amorphous La0.6Si0.4O1.24N0.31 on 4H-SiC
functional: r2SCAN with hybrid band edges
remark: a learned potential made the glass; this method failed a lab check: barrier for electrons
CBO (barrier for electrons): 0.925 eV

Pnma YScO3(110) covered by P63/m Ti3Se4(10-10)
functional: r2SCAN+rVV10 with HSE06 band edges
remark: this method failed a lab check: a barrier's change between two metals on one substrate
electron injection barrier: 2.22 eV
hole injection barrier: 4.08 eV

NiSi/AlGaSb2(001) Schottky junction
functional: r2SCAN with HSE06 band edges
remark: this method failed a lab check: a barrier's change between two contacts on one III–V crystal; this method failed a lab check: a barrier's change between two nitrides or other such compounds on Si or Ge
electron injection barrier: 0.48 eV
hole injection barrier: 0.37 eV

NbSn2/Ge(111) Schottky junction
functional: r2SCAN with HSE06 band edges
remark: this method failed its lab check
electron injection barrier: 0.61 eV
hole injection barrier: 0.04 eV

Fm-3m RbH(100) covered by P41212 Ti5Si4(001)
functional: r2SCAN+rVV10 with HSE06 band edges
remark: this method failed a lab check: a barrier's change between two metals on one substrate
electron injection barrier: 0.90 eV
hole injection barrier: 3.00 eV

Be/c-BN(001) Schottky junction
functional: r2SCAN with HSE06 band edges
remark: this method failed its lab check
electron injection barrier: 3.17 eV
hole injection barrier: 2.61 eV

RuSb/4H-SiC(000-1) Schottky junction
functional: r2SCAN with HSE06 band edges
remark: this method failed its lab check
electron injection barrier: 1.55 eV
hole injection barrier: 1.59 eV

R-3c AlF3(0001) covered by P63/mmc Nb4AlC3(0001)
functional: r2SCAN+rVV10 with HSE06 band edges
remark: this method failed a lab check: a barrier's change between two metals on one substrate
electron injection barrier: 2.47 eV
hole injection barrier: 8.27 eV

Cu(001) on top of 4H-type SiC(10−10)
functional: r2SCAN+rVV10 with HSE06 band edges
electron injection barrier: 1.76 eV
observed: Cu on SiC: Schottky barrier for electrons = 1.3 eV (300 K, n-type, highest reported value)

Zn/AlGaAs2(110) Schottky junction
functional: r2SCAN with HSE06 band edges
remark: this method failed a lab check: a barrier's change between two contacts on one III–V crystal; this method failed a lab check: a barrier's change between two nitrides or other such compounds on Si or Ge
electron injection barrier: 1.05 eV
hole injection barrier: 0.694 eV

ZrN(100)/WS2 monolayer junction
functional: r2SCAN+rVV10 with HSE06 band edges
remark: this method failed a lab check: a barrier's change between two contacts, against spectra
electron injection barrier: 0.214 eV
hole injection barrier: 1.853 eV

I-42d CuBSe2(110) covered by Pm-3m RuAl(100)
functional: r2SCAN+rVV10 with HSE06 band edges
remark: this method failed a lab check: a barrier's change between two metals on one substrate
electron injection barrier: 1.55 eV
hole injection barrier: 0.791 eV

I4/mcm TlInSe2(110) covered by Fm-3m Ag(111)
functional: r2SCAN+rVV10 with HSE06 band edges
remark: this method failed a lab check: a barrier's change between two metals on one substrate
electron injection barrier: -0.0211 eV
hole injection barrier: 0.969 eV

ZrN on InP(001)
functional: r2SCAN with HSE06 band edges
remark: this method failed a lab check: a barrier's change between two contacts on one III–V crystal; this method failed a lab check: a barrier's change between two nitrides or other such compounds on Si or Ge
electron injection barrier: 0.37 eV
hole injection barrier: 0.96 eV

Ru/SiGe(110) Schottky junction
functional: r2SCAN with HSE06 band edges
electron injection barrier: 0.777 eV
hole injection barrier: 0.257 eV

Zn(0001)/WSe2 monolayer junction
functional: r2SCAN+rVV10 with HSE06 band edges
remark: this method failed a lab check: a barrier's change between two contacts, against spectra
electron injection barrier: 0.767 eV
hole injection barrier: 0.982 eV

Zn(0001) on top of Y2Si2O7(110)
functional: r2SCAN+rVV10 with HSE06 band edges
electron injection barrier: 2.32 eV

Cu(111) on Y2SiO5(001) (X2 oxyorthosilicate structure)
functional: r2SCAN+rVV10 with HSE06 band edges
electron injection barrier: 3.44 eV

PtZn/β-Ga2O3(100) Schottky junction
functional: r2SCAN with HSE06 band edges
remark: this method failed its lab check
electron injection barrier: 1.67 eV
hole injection barrier: 2.52 eV

Lu3Si5 on 6H-SiC(0001)
functional: r2SCAN with HSE06 band edges
remark: this method failed its lab check
electron injection barrier: 0.84 eV
hole injection barrier: 2.07 eV

Ti5Sn3/H-terminated diamond(111) Schottky junction
functional: r2SCAN with HSE06 band edges
remark: this method failed its lab check
electron injection barrier: 4.77 eV
hole injection barrier: 0.53 eV

CuTe on GaP(110)
functional: r2SCAN with HSE06 band edges
remark: this method failed its lab check
electron injection barrier: 1.67 eV
hole injection barrier: 0.56 eV

R-3m PtCoO2(01-12) on P-43m Cu3TaTe4(110)
functional: r2SCAN+rVV10 with HSE06 band edges
remark: this method failed a lab check: a barrier's change between two metals on one substrate
electron injection barrier: 1.02 eV
hole injection barrier: 0.617 eV

RuZn3/SiGe(001) Schottky junction
functional: r2SCAN with HSE06 band edges
remark: this method failed its lab check
electron injection barrier: 0.39 eV
hole injection barrier: 0.65 eV

Mg5Ga2/Si(111) Schottky junction
functional: r2SCAN with HSE06 band edges
remark: this method failed its lab check
electron injection barrier: 0.48 eV
hole injection barrier: 0.64 eV

Ti5Ge3/CdS(0001) Schottky junction
functional: r2SCAN with HSE06 band edges
remark: this method failed a lab check: a barrier's change between two contacts on one III–V crystal; this method failed a lab check: a barrier's change between two nitrides or other such compounds on Si or Ge
electron injection barrier: -0.455 eV
hole injection barrier: 2.62 eV

Fm-3m MgS(100) covered by P-31c Ti3O(10-11), fit 2
functional: r2SCAN+rVV10 with HSE06 band edges
remark: this method failed a lab check: a barrier's change between two metals on one substrate
electron injection barrier: 0.694 eV
hole injection barrier: 3.14 eV

W substituting for Ti at the TiN(001)/In0.5Ga0.5As(001) interface, impurity sheet density 1.44×10¹⁴ cm⁻²
functional: hybrid DFT (HSE06)
remark: the Fermi level reaches a band edge; an idealized interface; the same calculation in r2SCAN failed its lab check on Si and Ge
n-type Schottky barrier ΦBn: -0.33 eV
valence-band Schottky barrier: 0.96 eV

Ni3B/GaN(10-10) Schottky junction
functional: r2SCAN with HSE06 band edges
remark: this method failed its lab check
electron injection barrier: 1.03 eV
hole injection barrier: 2.12 eV

V(110) on top of NaTaO3(001)
functional: r2SCAN+rVV10 with HSE06 band edges
electron injection barrier: 0.144 eV

LaGe on Si(110)
functional: r2SCAN with HSE06 band edges
electron injection barrier: 0.46 eV
hole injection barrier: 0.65 eV

P21/c ZnAs2(100) covered by Fm-3m Au(111)
functional: r2SCAN+rVV10 with HSE06 band edges
remark: this method failed a lab check: a barrier's change between two metals on one substrate
electron injection barrier: 0.687 eV
hole injection barrier: 0.193 eV